DFT results

At the DFT (r2SCAN) level, Sc3WC3 (Cmcm) shows a density of states at the Fermi level with spin-orbit coupling of 0.54 per eV per atom and a binding energy per atom relative to free atoms (SOC included) of 6.60 eV per atom.